crystal, space group, method, result
K3As2Br6Cl3, P-3m1, r2SCAN+rVV10, "electron effective mass m_n* (density of states) 0.36 m0; effective DOS N_c (T = 300 K) 5.4e+18 cm^-3; energy separation to the next conduction band 0.82 eV; m_h* 1.0 m0; m*_DOS,h 2.9 m0; N_v at 300 K 1.3e+20 cm^-3"
LiBePO4, R3, DFT-r2SCAN, "electron effective mass m_n* (density of states) 0.58 m0; effective DOS N_c (T = 300 K) 1.1e+19 cm^-3; energy separation to the next conduction band 2.12 eV; m_h* 8.7 m0; m*_DOS,h 9.0 m0; N_v at 300 K 6.8e+20 cm^-3"
monoclinic Zn₄MnSe₅, Cm, DFT-r2SCAN, "electron effective mass m_n* (density of states) 0.17 m0; effective DOS N_c (T = 300 K) 1.8e+18 cm^-3; energy separation to the next conduction band of the same spin 0.78 eV; m_h* 0.90 m0; m*_DOS,h 1.4 m0; N_v at 300 K 4.3e+19 cm^-3"
LiPuO2, P21/c, DFT-r2SCAN, "electron effective mass m_n* (density of states) 2.5 m0; effective DOS N_c (T = 300 K) 9.7e+19 cm^-3; energy separation to the next conduction band of the same spin 0.10 eV; E_CBM(opposite spin) − E_CBM 0.28 eV; m_h* 28 m0; m*_DOS,h 17 m0"